DFT results

Calculations on PuGa$_3$ [Pm$\bar{3}$m, no. 221] with DFT-LDA yield an electronic DOS in a window of about ±0.4 eV centered on the Fermi energy of 1.070 states/eV per atom.
With optB88-vdW, we obtain for ScNi3B2 [P6/mmm] an electronic DOS in a window of about ±0.4 eV centered on the Fermi energy of 0.687 states/eV per atom.
With r2SCAN+D3(BJ), we obtain for TiPtS$_3$Te [P3m1, no. 156] an electronic DOS in a window of about ±0.4 eV centered on the Fermi energy of 0.438 states/eV per atom.
With DFT (PBEsol), we obtain for Mn$_{Al}$ in B2 cobalt aluminide [Pm$\bar{3}$m, no. 221] (doped with 12.5% manganese) an electronic DOS in a window of about ±0.4 eV centered on the Fermi energy of 0.520 states/eV per atom, a spin polarisation of the electronic states near the Fermi level of 37.95 %, a total spin magnetic moment of the cell of 4.886 μ_B and a largest local magnetic moment (spin contribution) of 2.946 μ_B.
With r2SCAN meta-GGA, we obtain for Zr$_3$TaC$_2$N$_2$ [R$\bar{3}$m, no. 166] an electronic DOS in a window of about ±0.4 eV centered on the Fermi energy of 0.290 states/eV per atom.
Calculations on V6IrAl [Pm-3] with LAK yield an electronic DOS in a window of about ±0.4 eV centered on the Fermi energy of 0.828 states/eV per atom.
With r2SCAN+rVV10, we obtain for WNi$_3$ [Pm$\bar{3}$n, no. 223] an electronic DOS in a window of about ±0.4 eV centered on the Fermi energy of 0.392 states/eV per atom.
Calculations on Ni$_{Rh}$ (site 2 of 3) in La$_2$Rh$_4$GaAs$_3$ [C222, no. 21] (1 in every 12 substituted) with WC yield an electronic DOS in a window of about ±0.4 eV centered on the Fermi energy of 0.656 states/eV per atom.